Computed values

Formula & Space group & Method & Result \\
\hline
CoPtRh3Al3 & P4mm & HSE & volume of the unit cell (Z = 1) 103.9 Å³ \\
Pt8SeS7 & P1 & GFN1-xTB (tight binding) & volume of the unit cell (16 atoms) 288.3 Å³; volume per atom 18.02 Å³ \\
Cu2HfI6 & P1 & r2SCAN+D4 & volume of the unit cell (18 atoms) 638.3 Å³; volume per atom 35.46 Å³ \\
BeCdPb₂P₄ & I4̄ & r²SCAN & volume of the unit cell 380.9 Å³; number of formula units Z 2 \\
Rb₄GeO₄ & C2/c & HSE & volume of the unit cell 769.7 Å³; number of formula units Z 4; volume per atom 21.38 Å³ \\
La₄NiOS₆ & P6₃mc & GGA-PBE & volume of the unit cell (Z = 2) 526.8 Å³; volume per atom 21.95 Å³ \\
VAgAl & P4/nmm & r²SCAN & volume of the unit cell (Z = 2) 90.84 Å³ \\
Cu₂SnS₃ & Imm2 & SG4 & volume of the unit cell (Z = 2) 233.6 Å³; volume per atom 19.46 Å³ \\
Al3PO7 & R3m & r2SCAN+D4 & volume of the unit cell (hexagonal axes, 33 atoms) 331.9 Å³ \\
HfFeB & P-62m & MACE-MPA-0 (machine-learned potential) & volume of the unit cell (9 atoms) 105.9 Å³ \\
PtSbAs & Pnma & LDA & volume of the unit cell (12 atoms) 254.9 Å³; volume per atom 21.24 Å³ \\
3R-MoSe2 & R3m & optPBE-vdW & volume of the unit cell (hexagonal axes) 194.9 Å³; number of atoms in the cell 9 \\
Co3Pt2PdNi6 & Pmm2 & EAM (force field) & volume of the unit cell 141.0 Å³; number of formula units Z 1 \\
Ga₄V₂O₉ & C2/m & r2SCAN+U & volume of the unit cell (60 atoms) 645.0 Å³; volume per atom 10.75 Å³ \\
La2ScAu3Ga4 & P-4m2 & r²SCAN & volume of the unit cell (Z = 1) 214.2 Å³; volume per atom 21.42 Å³ \\
CoPtNi2 & P4mm & MACE-MPA-0 (machine-learned potential) & volume of the unit cell (4 atoms) 49.36 Å³ \\